Calculated properties

Q: What does r²SCAN give for CaMg4Ir (space group Cmcm)?
A: The width of the energy window where the principal components of Re ε differ in sign is 0.00 eV, the C*ab is 5, the CIELAB lightness is 86, the a* (CIE 1976 L*a*b*) is 2, the colour coordinate b* is 4 and the plasma energy (minimum over polarisation directions) is 3.64 eV.

Q: What does r²SCAN+rVV10 give for Cr2NbS4Se2 (space group Cm, monoclinic)?
A: The density of electronic states g(E) within roughly 0.4 eV on either side of the Fermi level is 0.375 states/eV per atom, the spin polarisation near the Fermi level is 55.21 %, the max. atomic spin moment ms is 2.886 μ_B and the mixing energy relative to NbCr2Se6 and NbCr2S6 in the C2/m structure is -5.670 meV atom⁻¹.

Q: What does r²SCAN give for BiGdO4 (space group C2/c, monoclinic) (temp. 300 K)?
A: The phonon frequency below which 50% of the heat is carried for a grain size of 100 nm is 71 cm^-1 and the phonon frequency below which 90% of the heat is carried for a grain size of 100 nm is 296 cm^-1.

Q: What does N12 give for CuAgGeS2Te (space group Cm) (+3% biaxial strain in the (010) plane, other dimensions held)?
A: The computed bandgap energy is 0.29 eV.